Simulation summary

1. silicon pyrophosphate (space group P-1, triclinic): r²SCAN 3p-projected electron count per Si site in the occupied bands 1.0, DOS-weighted average of E − E_VBM over occupied Si 3p states -7.08 eV, 3p-projected electron count per P site in the occupied bands 1.1, DOS-weighted average of E − E_VBM over occupied P 3p states -6.04 eV, 2p-projected electron count per O site in the occupied bands 5.1, DOS-weighted average of E − E_VBM over occupied O 2p states -3.36 eV
2. Cs2U2O7 (space group C2/m): r²SCAN 5p-projected electron count per Cs site in the occupied bands 5.9, DOS-weighted average of E − E_VBM over occupied Cs 5p states -7.01 eV, 6d-projected electron count per U site in the occupied bands 1.7, DOS-weighted average of E − E_VBM over occupied U 6d states -3.37 eV, 5f-projected electron count per U site in the occupied bands 2.5, DOS-weighted average of E − E_VBM over occupied U 5f states -2.05 eV
3. sodium bismuth fluoride (space group P4/mmm, tetragonal): r²SCAN 6s-projected electron count per Bi site in the occupied bands 1.9, DOS-weighted average of E − E_VBM over occupied Bi 6s states -7.10 eV, 6p-projected electron count per Bi site in the occupied bands 0.9, DOS-weighted average of E − E_VBM over occupied Bi 6p states -3.95 eV, 2p-projected electron count per F site in the occupied bands 5.7, DOS-weighted average of E − E_VBM over occupied F 2p states -2.56 eV
4. K4RaU3O12 (space group R-3m, rhombohedral): r²SCAN 3p-projected electron count per K site in the occupied bands 6.0, DOS-weighted average of E − E_VBM over occupied K 3p states -12.14 eV, 6d-projected electron count per U site in the occupied bands 1.8, DOS-weighted average of E − E_VBM over occupied U 6d states -3.10 eV, 5f-projected electron count per U site in the occupied bands 2.5, DOS-weighted average of E − E_VBM over occupied U 5f states -1.80 eV
5. Mg2TeS (space group P3m1): r²SCAN+rVV10 5s-projected electron count per Te site in the occupied bands 1.8, DOS-weighted average of E − E_VBM over occupied Te 5s states -10.22 eV, 5p-projected electron count per Te site in the occupied bands 5.4, DOS-weighted average of E − E_VBM over occupied Te 5p states -1.68 eV, 3p-projected electron count per S site in the occupied bands 5.4, DOS-weighted average of E − E_VBM over occupied S 3p states -2.84 eV
6. HfIrPdGa (space group I-4m2, tetragonal): r²SCAN 4s-projected electron count per Ga site in the occupied bands 1.1, EF-referenced center of mass of the occupied Ga 4s partial DOS -7.59 eV, 4p-projected electron count per Ga site in the occupied bands 2.4, EF-referenced center of mass of the occupied Ga 4p partial DOS -4.00 eV
7. Zr5CuPb3 (space group P6_3/mcm, hexagonal): r²SCAN 4d-projected electron count per Zr site in the occupied bands 3.1, EF-referenced center of mass of the occupied Zr 4d partial DOS -1.58 eV, 3d-projected electron count per Cu site in the occupied bands 9.6, EF-referenced center of mass of the occupied Cu 3d partial DOS -3.35 eV, 6s-projected electron count per Pb site in the occupied bands 1.4, EF-referenced center of mass of the occupied Pb 6s partial DOS -9.15 eV
8. HfTi2Ni9 (space group P4/mmm): r²SCAN 5d-projected electron count per Hf site in the occupied bands 3.3, EF-referenced center of mass of the occupied Hf 5d partial DOS -4.02 eV, 3d-projected electron count per Ti site in the occupied bands 2.9, EF-referenced center of mass of the occupied Ti 3d partial DOS -3.45 eV, 3d-projected electron count per Ni site in the occupied bands 8.8, EF-referenced center of mass of the occupied Ni 3d partial DOS -2.80 eV
9. CaPt2Al3 (space group C2/m, monoclinic): r²SCAN 5d-projected electron count per Pt site in the occupied bands 9.1, EF-referenced center of mass of the occupied Pt 5d partial DOS -3.99 eV, 3p-projected electron count per Al site in the occupied bands 2.3, EF-referenced center of mass of the occupied Al 3p partial DOS -3.66 eV
10. K4(CO3)2·3H2O (space group C2/c, monoclinic): r²SCAN+rVV10 2p-projected electron count per O site in the occupied bands 4.9, DOS-weighted average of E − E_VBM over occupied O 2p states -3.28 eV
11. CaCo2Si2N (space group I4/mmm, tetragonal): r²SCAN 3d-projected electron count per Co site in the occupied bands 8.1, EF-referenced center of mass of the occupied Co 3d partial DOS -1.96 eV, 3p-projected electron count per Si site in the occupied bands 2.6, EF-referenced center of mass of the occupied Si 3p partial DOS -4.15 eV, 2p-projected electron count per N site in the occupied bands 4.6, EF-referenced center of mass of the occupied N 2p partial DOS -5.02 eV
12. CePdTl (space group P-62m, hexagonal): r²SCAN 5d-projected electron count per Ce site in the occupied bands 2.1, EF-referenced center of mass of the occupied Ce 5d partial DOS -2.23 eV, 4f-projected electron count per Ce site in the occupied bands 1.2, EF-referenced center of mass of the occupied Ce 4f partial DOS -0.27 eV, 4d-projected electron count per Pd site in the occupied bands 9.2, EF-referenced center of mass of the occupied Pd 4d partial DOS -3.18 eV
13. Mg4Al3 (space group C2/m, monoclinic): r²SCAN 3p-projected electron count per Al site in the occupied bands 2.9, EF-referenced center of mass of the occupied Al 3p partial DOS -3.07 eV
14. Pd8GeSb2 (space group Immm, orthorhombic): r²SCAN 5s-projected electron count per Sb site in the occupied bands 1.5, EF-referenced center of mass of the occupied Sb 5s partial DOS -10.54 eV, 5p-projected electron count per Sb site in the occupied bands 3.2, EF-referenced center of mass of the occupied Sb 5p partial DOS -4.66 eV
15. Mg4HfNb3N8 (space group R-3m, rhombohedral): r²SCAN 5d-projected electron count per Hf site in the occupied bands 2.2, EF-referenced center of mass of the occupied Hf 5d partial DOS -5.15 eV, 4d-projected electron count per Nb site in the occupied bands 3.2, EF-referenced center of mass of the occupied Nb 4d partial DOS -4.67 eV, 2p-projected electron count per N site in the occupied bands 4.4, EF-referenced center of mass of the occupied N 2p partial DOS -4.60 eV
16. V12Pt3Si (space group Pmmm): r²SCAN 3d-projected electron count per V site in the occupied bands 4.0, EF-referenced center of mass of the occupied V 3d partial DOS -1.86 eV, 5d-projected electron count per Pt site in the occupied bands 8.7, EF-referenced center of mass of the occupied Pt 5d partial DOS -5.01 eV, 3p-projected electron count per Si site in the occupied bands 3.2, EF-referenced center of mass of the occupied Si 3p partial DOS -3.84 eV
17. LaAuZn2Ge (space group Imm2, orthorhombic): r²SCAN 5d-projected electron count per La site in the occupied bands 2.5, EF-referenced center of mass of the occupied La 5d partial DOS -2.31 eV, 4f-projected electron count per La site in the occupied bands 0.2, EF-referenced center of mass of the occupied La 4f partial DOS -1.80 eV, 5d-projected electron count per Au site in the occupied bands 9.6, EF-referenced center of mass of the occupied Au 5d partial DOS -4.94 eV
18. V2Co4Ni3 (space group C2/m, monoclinic): r²SCAN 3d-projected electron count per V site in the occupied bands 4.0, EF-referenced center of mass of the occupied V 3d partial DOS -2.47 eV, 3d-projected electron count per Co site in the occupied bands 7.8, EF-referenced center of mass of the occupied Co 3d partial DOS -2.69 eV, 3d-projected electron count per Ni site in the occupied bands 8.8, EF-referenced center of mass of the occupied Ni 3d partial DOS -2.41 eV
19. CsAuS (space group Cmcm): r²SCAN+rVV10 5p-projected electron count per Cs site in the occupied bands 6.0, DOS-weighted average of E − E_VBM over occupied Cs 5p states -8.61 eV, 5d-projected electron count per Au site in the occupied bands 9.6, DOS-weighted average of E − E_VBM over occupied Au 5d states -3.49 eV, 3p-projected electron count per S site in the occupied bands 5.0, DOS-weighted average of E − E_VBM over occupied S 3p states -2.63 eV
20. MoRu6Al5 (space group Cmmm): r²SCAN 4d-projected electron count per Mo site in the occupied bands 4.8, EF-referenced center of mass of the occupied Mo 4d partial DOS -3.64 eV, 4d-projected electron count per Ru site in the occupied bands 7.5, EF-referenced center of mass of the occupied Ru 4d partial DOS -2.33 eV, 3p-projected electron count per Al site in the occupied bands 2.0, EF-referenced center of mass of the occupied Al 3p partial DOS -3.67 eV
21. Zr2Nb4In3C3 (space group C2/c, monoclinic): r²SCAN 5p-projected electron count per In site in the occupied bands 2.2, EF-referenced center of mass of the occupied In 5p partial DOS -3.07 eV, 2p-projected electron count per C site in the occupied bands 3.2, EF-referenced center of mass of the occupied C 2p partial DOS -4.34 eV
22. LaZn7 (space group Immm, orthorhombic): r²SCAN 5d-projected electron count per La site in the occupied bands 3.0, EF-referenced center of mass of the occupied La 5d partial DOS -1.97 eV, 4f-projected electron count per La site in the occupied bands 0.2, EF-referenced center of mass of the occupied La 4f partial DOS -1.35 eV, 3d-projected electron count per Zn site in the occupied bands 10, EF-referenced center of mass of the occupied Zn 3d partial DOS -7.44 eV
23. Ba4LaSe5 (space group I4/mmm): r²SCAN+rVV10 5p-projected electron count per Ba site in the occupied bands 6.0, EF-referenced center of mass of the occupied Ba 5p partial DOS -14.24 eV, 5d-projected electron count per La site in the occupied bands 2.0, 4f-projected electron count per La site in the occupied bands 0.2, EF-referenced center of mass of the occupied La 4f partial DOS -2.69 eV, 4p-projected electron count per Se site in the occupied bands 5.3
24. lead selenite (space group P2_1/c, monoclinic): r²SCAN 6s-projected electron count per Pb site in the occupied bands 1.9, DOS-weighted average of E − E_VBM over occupied Pb 6s states -5.39 eV, 6p-projected electron count per Pb site in the occupied bands 0.9, DOS-weighted average of E − E_VBM over occupied Pb 6p states -3.17 eV, 4p-projected electron count per Se site in the occupied bands 2.1, DOS-weighted average of E − E_VBM over occupied Se 4p states -4.86 eV
25. ordered Hg0.25Zn0.75CO3 (space group R32, rhombohedral): r²SCAN 2p-projected electron count per O site in the occupied bands 4.9, DOS-weighted average of E − E_VBM over occupied O 2p states -3.79 eV
26. α-trisodium phosphate: r²SCAN 3p-projected electron count per P site in the occupied bands 1.1, DOS-weighted average of E − E_VBM over occupied P 3p states -4.44 eV, 2p-projected electron count per O site in the occupied bands 5.2, DOS-weighted average of E − E_VBM over occupied O 2p states -2.10 eV
27. LaAgTe2 (space group P2/m, monoclinic): r²SCAN+rVV10 4d-projected electron count per Ag site in the occupied bands 9.9, DOS-weighted average of E − E_VBM over occupied Ag 4d states -4.04 eV, 5d-projected electron count per La site in the occupied bands 1.9, 4f-projected electron count per La site in the occupied bands 0.2, DOS-weighted average of E − E_VBM over occupied La 4f states -1.06 eV, 5s-projected electron count per Te site in the occupied bands 1.7
28. Dy5Au2Sb (space group I4/mcm, tetragonal): r²SCAN 5p-projected electron count per Sb site in the occupied bands 3.8, EF-referenced center of mass of the occupied Sb 5p partial DOS -3.04 eV
29. MnFeRhGa (space group P-4m2): r²SCAN 3d-projected electron count per Mn site in the occupied bands 5.5, EF-referenced center of mass of the occupied Mn 3d partial DOS -3.20 eV, 3d-projected electron count per Fe site in the occupied bands 6.8, EF-referenced center of mass of the occupied Fe 3d partial DOS -2.65 eV, 4d-projected electron count per Rh site in the occupied bands 8.4, EF-referenced center of mass of the occupied Rh 4d partial DOS -3.15 eV
30. Mg5RhAu2In2 (space group P4/mbm, tetragonal): r²SCAN 4d-projected electron count per Rh site in the occupied bands 9.0, EF-referenced center of mass of the occupied Rh 4d partial DOS -2.07 eV, 5d-projected electron count per Au site in the occupied bands 9.8, EF-referenced center of mass of the occupied Au 5d partial DOS -5.22 eV, 5s-projected electron count per In site in the occupied bands 1.5, EF-referenced center of mass of the occupied In 5s partial DOS -5.17 eV
31. ordered Ba0.75Sr0.25Pt2 (space group R3m, rhombohedral): r²SCAN 5p-projected electron count per Ba site in the occupied bands 5.9, EF-referenced center of mass of the occupied Ba 5p partial DOS -13.60 eV, 5d-projected electron count per Pt site in the occupied bands 9.2, EF-referenced center of mass of the occupied Pt 5d partial DOS -3.09 eV
32. HfCuGaGe (space group P4/nmm, tetragonal): r²SCAN 4p-projected electron count per Ga site in the occupied bands 2.1, EF-referenced center of mass of the occupied Ga 4p partial DOS -3.23 eV, 4s-projected electron count per Ge site in the occupied bands 1.4, EF-referenced center of mass of the occupied Ge 4s partial DOS -9.06 eV, 4p-projected electron count per Ge site in the occupied bands 3.1, EF-referenced center of mass of the occupied Ge 4p partial DOS -3.44 eV